{"compound": "IrTh", "space_group": "Cmcm, orthorhombic", "system": "iridium-193 Mössbauer spectra", "method": "r2SCAN meta-GGA", "Ir isomer shift relative to Ir metal [mm/s]": 2.64}
{"compound": "W3Ru3Ir2", "space_group": "Pmmm", "system": "193Ir Mössbauer spectrum", "method": "r2SCAN meta-GGA", "Ir isomer shift relative to Ir metal [mm/s]": 1.11}
{"compound": "BaCuIrO6", "space_group": "C2, monoclinic", "system": "iridium-193 Mössbauer spectra", "method": "r2SCAN meta-GGA", "Ir isomer shift relative to Ir metal [mm/s]": 1.62}
{"compound": "LiIrAl2", "space_group": "Fm-3m", "system": "193Ir Mössbauer spectrum", "method": "r2SCAN meta-GGA", "Ir isomer shift relative to Ir metal [mm/s]": 1.05, "quadrupole splitting (QS) at the Ir site [mm/s]": 0.00}
{"compound": "BGe2Ir2Sr2", "space_group": "C2/m, monoclinic", "system": "iridium-193 Mössbauer spectra", "method": "r2SCAN meta-GGA", "Ir isomer shift relative to Ir metal [mm/s]": 0.83}
{"compound": "IrRhZn2", "space_group": "Fm-3m, cubic", "system": "iridium-193 Mössbauer spectra", "method": "r2SCAN meta-GGA", "Ir isomer shift relative to Ir metal [mm/s]": -1.02, "quadrupole splitting (QS) at the Ir site [mm/s]": 0.00}
{"compound": "CrFeIr2", "space_group": "Pmmm, orthorhombic", "system": "iridium-193 Mössbauer spectra", "method": "r2SCAN meta-GGA", "Ir isomer shift relative to Ir metal [mm/s]": 0.88}
{"compound": "IrNNb3", "space_group": "Cmcm, orthorhombic", "system": "iridium-193 Mössbauer spectra", "method": "r2SCAN meta-GGA", "Ir isomer shift relative to Ir metal [mm/s]": 1.57}